First-principles data

BiP in R3m, at 0.5 GPa by RPA@r²SCAN (remark: doubtful: it includes the strain energy of another functional's geometry) → H − H(C2/m) -17.43 meV atom⁻¹